DFT results

HSE06 hybrid DFT gives T2-MgAl2C2 [P-3m1, trigonal] a cell volume V of 56.70 Å³ and a number of formula units Z of 1.

r2SCAN meta-GGA predicts that FeRhAs [Pnma, orthorhombic] has a conventional cell volume of 171.7 Å³, a number of atoms in the cell of 12 and a volume per atom of 14.31 Å³.